Calculated properties

## Li2LaNpO2Te2 [P4mm]
r2SCAN results
electron mass (in the ab plane): 2.4 m_e
electron mass (along c): 0.73 m_e

## VTe4O12 [P1]
r2SCAN results
electron mass (at 3° from the normal to the bc plane): 1.2 m_e
electron mass (at 4° from the normal to the ac plane): 5.3 m_e
electron mass (at 4° from c): 9.4 m_e

## Ag2SnTeS2 [Imm2]
r2SCAN+rVV10 results
electron mass (along a): 0.077 m_e
electron mass (along c): 0.11 m_e
electron mass (along b): 0.16 m_e

## Rb2CaP4O12 [I-4]
r2SCAN results
electron mass (in the ab plane): 0.53 m_e
electron mass (along c): 0.56 m_e

## KNa3Au2As2 [Pm]
r2SCAN results
electron mass (along b): 0.098 m_e
electron mass (at 5° from c): 0.49 m_e
electron mass (at 5° from the normal to the bc plane): 0.81 m_e

## strontium yttrium oxide [Cmcm]
r2SCAN results
electron mass (along a): 0.49 m_e
electron mass (along b): 0.74 m_e
electron mass (along c): 1.4 m_e

## cobalt(II) pyrophosphate [P21/c]
r2SCAN+U results
electron mass (along [101]): 29 m_e

## Ra2MnTaO6 [I4/mmm]
r2SCAN+U results
electron mass (in the ab plane): 0.34 m_e